Simulation summary

Within r2SCAN+rVV10, In2Se5 (C2/m) is found to have a calculated least direct gap of 1.30 eV.